r²SCAN run on Fe4 In1 Y1 (F-43m) finished: μ_0M_s = 1.21 T, spin polarization P at the Fermi energy = -17 %
r²SCAN run on FeRh3Pt12 (P4/mmm) finished: μ_0M_s = 0.50 T, spin polarization P at the Fermi energy = -10 %
r²SCAN run on Ti2Pd3 (C2/m) finished: μ_0M_s = 0.19 T, spin polarization P at the Fermi energy = 31 %
r²SCAN run on Fe3 Ni3 Pt2 (Pmmm) finished: μ_0M_s = 1.47 T, spin polarization P at the Fermi energy = -42 %
r²SCAN+U+rVV10 run on Cl6 Cr1 K2 Rb1 (P21/c) finished: μ_0M_s = 0.12 T
r²SCAN run on La5 Mg4 Sn1 (P4/mmm) finished: μ_0M_s = 0.009 T, spin polarization P at the Fermi energy = 2 %
r²SCAN+U+rVV10 run on C20H28CoNa2O26 (P-1) finished: μ_0M_s = 0.049 T
r²SCAN+rVV10 run on C4H6CuO6 (P21/c) finished: μ_0M_s = 0.077 T